ZnInAl (P2₁/m) / r²SCAN / convex hull distance ΔE_hull 73 meV atom⁻¹ / cohesive energy of the solid 2.42 eV per atom / electronic density of states at the Fermi level N(EF) 0.31 per eV per atom / bare linear specific-heat coefficient γb 2.19 mJ/(mol K²) / volumetric mass density 5.74 g cm⁻³
Mn₃Co₈Si₅ (Pm3̄m) / r²SCAN / convex hull distance ΔE_hull 5 meV atom⁻¹ / cohesive energy of the solid 4.91 eV per atom / electronic density of states at the Fermi level N(EF) 0.19 per eV per atom / bare linear specific-heat coefficient γb 7.0 mJ/(mol K²) / volumetric mass density 7.46 g cm⁻³